double perovskite Ba₂MgWO₆ (Fm3̄m); r2SCAN; D_calc: 7.20 g/cc; atomization energy per atom: 6.09 eV per atom
TiTa4C5 (I4/mmm); r2SCAN; D_calc: 12.62 g/cc; energy above the convex hull of competing phases: 13 meV per atom; atomization energy per atom: 8.24 eV per atom; DOS at EF: 0.30 per eV per atom
alpha-CsReO4 (I41/amd); r2SCAN; magnetic moment per atom: 0.0 μB per atom
ordered Sn₀.₅Ge₀.₂₅Si₀.₂₅O₂ (P4̄m2); AM05; calculated bandgap energy: 1.8 eV
HfNbCN (P3m1); PBEsol; lattice constant a: 3.103 angstrom; lattice constant c: 5.389 angstrom; D_calc: 10.99 g/cc; mean distance to the closest neighbouring atom: 2.221 angstrom
cubic K₃Sb (Fm3̄m), at 3 GPa; r2SCAN; electron effective mass m*: 0.19 m0
LiUN₂ (I4₁/amd); PBE; maximum atomic magnetic moment μ_max: 0.83 μB; saturation magnetisation μ_0M_s: 0.22 T; modulus of the electron spin polarization P(EF): 100 %; energetic preference for ferromagnetism over the lowest-lying alternative ordering: 44 meV per magnetic atom
Sr₂PbSi₂ (Cmmm); r²SCAN, for the best-conducting or the mean polarisation (remark: above a zero of ε1 at 1.90 eV that is too damped to count); lowest plasmon excitation energy (polarization-averaged or polarized along the best-conducting direction): 12.44 eV
NiGaO(AsO₄) (C2/c); r²SCAN+U; D_calc: 5.16 g/cc
PaTe (Pm3̄m); r²SCAN+rVV10; enthalpy of formation: -0.8 eV per atom
Li3PS4 (Pnma); r2SCAN; D_calc: 1.85 g/cc; energy above the convex hull of competing phases: 22 meV per atom; atomization energy per atom: 3.55 eV per atom
rutile TiO2 (P42/mnm); r²SCAN+rVV10; enthalpy of formation: -3.4 eV per atom; vs measured: formation enthalpy -218 kcal/mol (rutile, 298 K)
KLiBi2O4 (C2); rev-vdW-DF2; D_calc: 6.25 g/cc; energy above the convex hull of competing phases: 76 meV per atom
CrTe2I (Cmcm); r²SCAN+rVV10; V/N: 32 A^3/atom
NaBa2ScO4 (P4/mmm); r2SCAN; enthalpy of formation: -2.8 eV per atom
ordered Ba₀.₅Sr₀.₅S (P4/nmm); HSE06; calculated bandgap energy: 3.2 eV
LiMn₂SbO₆ (R3), double counting: following, kelvin: 600; PBEsol+DMFT at 600 K; magnetic-ion share of the DMFT DOS at the gap edge where that share is smaller (0 if gapless or if a wide band sets the gap): 48 %
Be₃As₂ (I4̄2d); the RPA on formation and cohesion (on PBEsol's orbitals) (remark: from grey As); formation energy E_f at the RPA level: -0.19 eV per atom
KAlMo₂O₈ (P3̄m1); r²SCAN+rVV10; D_calc: 3.51 g/cc; atomization energy per atom: 5.74 eV per atom; vs measured: density 3.42 g/cm³ (directly measured density)
ordered Mg₀.₅Hg₀.₅O (R3̄m); G0W0 with the Bethe-Salpeter equation (from r²SCAN) (remark: estimated for the indirect exciton, with the direct one at 3.60 eV); calculated optical energy gap from BSE on top of G0W0: 3.09 eV
AgPO₃ (I4₁22); PBE; D_calc: 1.94 g/cc; energy above the convex hull of competing phases: 43 meV per atom; atomization energy per atom: 4.56 eV per atom
GeSi3 (P-4m2), +4.5% shear strain between [110] and [001]; PBEsol; mean distance to the closest neighbouring atom: 2.356 angstrom; smallest first-neighbour distance of silicon: 2.347 angstrom; longest Si–X distance (X = first-shell neighbor): 2.415 angstrom
Ag₃Ga (P3̄m1); LDA; DOS near EF (about ±0.2 eV): 0.272 states/eV per atom; Fermi velocity averaged over the Fermi surface: 10.58 10⁵ m/s
O3-LiVO₂; a learned potential, quasi-harmonic to first order, on a structure that the potential relaxed and DFT didn't; average linear thermal expansion coefficient at 300 K (machine-learning potential): 17.6 ppm/K; MLIP-predicted mode-averaged Gruneisen parameter at T = 300 K: 1.78; thermal pressure coefficient αK_T at 300 K (MLIP): 6.41 MPa/K; linear thermal expansion coefficient along the a axis at 300 K from a machine-learning potential: 17.7 ppm/K; MLIP-predicted axial thermal expansion coefficient αb at 300 K: 17.7 ppm/K; thermal expansion coefficient along the c axis at 300 K from a machine-learned potential: 17.4 ppm/K